Simulation summary

compound & symmetry & method & result \\
\hline
Sc2CS & R-3m, No. 166 & DFT-r2SCAN & volume of the unit cell (hexagonal axes) 183.1 Å³; number of atoms in the cell 12 \\
Mg3Pt6Ga2Sb & I4/mmm, No. 139 & DFT-r2SCAN & volume of the unit cell 793.0 Å³; number of atoms in the cell 48 \\
Pb2Sn2HgTe5 & Cm & PET-MAD-S 1.6 (machine-learned potential) & volume of the unit cell 681.2 Å³; number of atoms in the cell 20 \\
YFe6Al6 & Immm, No. 71 & DFT-r2SCAN & volume of the unit cell 368.9 Å³; number of atoms in the cell 26 \\
NaLiBeGeSe4 & I-4 & DFT-PBEsol & volume of the unit cell 363.0 Å³; number of atoms in the cell 16 \\
WC-type NbN & - & DFT-PBE & volume of the unit cell (Z = 1) 21.87 Å³ \\
Cu6Zn & R-3, No. 148 & PET-MAD-S 1.6 (machine-learned potential) & volume of the unit cell (hexagonal axes, Z = 3) 246.5 Å³; volume per atom 11.74 Å³ \\
HfPtZn2 & Fm-3m, No. 225 & DFT-PBEsol & volume of the unit cell 241.6 Å³; number of formula units Z 4; volume per atom 15.10 Å³ \\
Li2AuCu3 & P4/mmm, No. 123 & DFT-HSE06 & volume of the unit cell (6 atoms) 83.32 Å³ \\
SnSi2O6 & C2 & MACE-MPA-0+D3(BJ) (machine-learned potential) & volume of the unit cell 253.5 Å³; number of formula units Z 2 \\
PtAg3 & Pm-3m & PET-OMat-S (machine-learned potential) & volume of the unit cell 68.12 Å³; number of atoms in the cell 4; volume per atom 17.03 Å³ \\
CSe2 & P42/mnm, No. 136 & HSE06+D3 & volume of the unit cell (Z = 2) 213.1 Å³ \\
PtGeS3 & C2/m, No. 12 & r2SCAN+rVV10 & volume of the unit cell 431.8 Å³; number of formula units Z 4 \\
SrCaTi2O6 & P4/mmm, No. 123 & DFT-PBEsol & volume of the unit cell (10 atoms) 115.9 Å³; volume per atom 11.59 Å³ \\
LaCu2Ga2 & P4/nmm, No. 129 & PET-OMat-S (machine-learned potential) & volume of the unit cell (10 atoms) 186.4 Å³ \\
ScGaN2 & P3m1 & revTPSS & volume of the unit cell 52.35 Å³; number of atoms in the cell 4 \\
Cu2In2STe2Se & P1, No. 1 & PET-MAD-S 1.6 (machine-learned potential) & volume of the unit cell 210.4 Å³; number of formula units Z 1; volume per atom 26.30 Å³ \\
Mg2Zn3Se5 & I-4m2, No. 119 & PET-MAD-S 1.6 (machine-learned potential) & volume of the unit cell (20 atoms) 482.2 Å³ \\
CuBe2GaSe4 & I-4, No. 82 & DFT-r2SCAN & volume of the unit cell 309.1 Å³; number of formula units Z 2 \\
LiMnZr2F11 & C2/m, No. 12 & PBE+U & volume of the unit cell (30 atoms) 435.0 Å³ \\
Ga2Al2TeSeS2 & Pm & PET-OMat-S+D3(BJ) (machine-learned potential) & volume of the unit cell 193.2 Å³; number of atoms in the cell 8; volume per atom 24.15 Å³ \\
GaAl3AsSb3 & P3m1, No. 156 & r2SCAN+SOC & volume of the unit cell 222.4 Å³; number of formula units Z 1; volume per atom 27.80 Å³ \\
ZrGeTe4 & Cmc21, No. 36 & r2SCAN+rVV10 & volume of the unit cell 718.8 Å³; number of atoms in the cell 24; volume per atom 29.95 Å³ \\
CsRb2Au3Bi2 & R3m, No. 160 & r2SCAN+rVV10 & volume of the unit cell (hexagonal axes) 833.5 Å³; number of formula units Z 3; volume per atom 34.73 Å³ \\
Ti3Co2Cu2Al & Pmm2 & EAM (force field) & volume of the unit cell 115.0 Å³; number of formula units Z 1 \\
CsCeI4 & C2/c, No. 15 & r2SCAN+U & volume of the unit cell 1172 Å³; number of formula units Z 4; volume per atom 48.84 Å³ \\
Rb2PdBr3Cl & Amm2, No. 38 & r2SCAN+rVV10 & volume of the unit cell (14 atoms) 484.7 Å³ \\
ZnScGaO4 & C2/m, No. 12 & r2SCAN+rVV10 & volume of the unit cell (28 atoms) 313.3 Å³ \\
Si2GeSSe5 & P3m1 & rVV10 & volume of the unit cell (Z = 1) 200.1 Å³; volume per atom 22.23 Å³ \\
Ba2Ca2SiGeTe8 & Pm, No. 6 & DFT-r2SCAN & volume of the unit cell 500.5 Å³; number of formula units Z 1 \\
Pd6TeSe3 & R3, No. 146 & DFT-r2SCAN & volume of the unit cell (hexagonal axes) 586.1 Å³; number of atoms in the cell 30; volume per atom 19.54 Å³ \\
BaSrZr2O6 & I-42m, No. 121 & DFT-PBEsol & volume of the unit cell 283.2 Å³; number of formula units Z 2 \\